First-principles data

| Compound | Symmetry | measured | Theory | Remark | Result |
|---|---|---|---|---|---|
| Fr2AgSbI6 | Fm-3m | - | r²SCAN+rVV10 | - | 4d-projected electron count per Ag site in the occupied bands 9.9; barycentre of the filled part of the Ag 4d band referenced to the valence band edge E<sub>v</sub> -3.77 eV; 5s-projected electron count per Sb site in the occupied bands 2.0; barycentre of the filled part of the Sb 5s band referenced to the valence band edge E<sub>v</sub> -8.81 eV; 5p-projected electron count per Sb site in the occupied bands 2.5; 5p-projected electron count per I site in the occupied bands 5.4 |
| Pd5Ag2Sb | I4/mmm | - | r2SCAN meta-GGA | - | mean Bader effective charge Q<sub>B</sub> of Pd -0.18 e; mean Bader effective charge Q<sub>B</sub> of Ag 0.09 e; mean Bader effective charge Q<sub>B</sub> of Sb 0.70 e |
| half-Heusler LiZnAs | - | band gap = 1.5 eV (direct) | GW (G0W0 from r²SCAN) | - | calculated E<sub>g</sub> (direct) 1.71 eV; VBM quasiparticle weight Z 0.78; Z(CBM) 0.79; calculated SOC-corrected band gap 1.62 eV; calculated smallest direct gap including spin–orbit coupling (SOC) 1.62 eV |
| K<sub>2</sub>PO<sub>3</sub>F | Pnma | - | r2SCAN meta-GGA | - | energy separation between the two highest valence bands 0.00 eV |
| ordered Mg<sub>0.5</sub>Zn<sub>0.5</sub>F<sub>2</sub> | Pnc2 | - | r2SCAN meta-GGA | - | V<sub>zz</sub> at the Mg nucleus -0.22 ×10²¹ V/m²; η<sub>Q</sub>(Mg) 0.71; magnitude of C<sub>Q</sub>(Mg) 1.08 MHz; frequency of the uppermost Mg NQR line 0.300 MHz; V<sub>zz</sub> at the Zn nucleus -1.34 ×10²¹ V/m²; η<sub>Q</sub>(Zn) 0.23 |
| cesium lead tin sulfide Cs<sub>2</sub>PbSn<sub>2</sub>S<sub>4</sub> | C2/m | - | r²SCAN+rVV10 | - | convex hull distance ΔE<sub>hull</sub> 38 meV/atom; atomisation energy per atom 3.54 eV/atom; ρ 4.97 g/cm3; SOC-corrected formation energy -0.858 eV/atom |
| amorphous Si62Ca38 oxide | - | - | r²SCAN+rVV10 | a learned potential made the glass | k<sub>min</sub>(300 K) in the Cahill-Pohl model 1.0 W m⁻¹ K⁻¹; Cahill minimum lattice thermal conductivity κ<sub>min</sub> at high temperature 1.2 W m⁻¹ K⁻¹; longitudinal elastic wave speed 5.67 km/s; shear wave speed 3.20 km/s |
| Ca<sub>2</sub>N<sub>2</sub>At | C2/c | - | r2SCAN meta-GGA | - | magnitude of C<sub>Q</sub>(N) 3.42 MHz; frequency of the uppermost N NQR line 2.64 MHz; V<sub>zz</sub> at the At nucleus 39.4 ×10²¹ V/m²; η<sub>Q</sub>(At) 0.48 |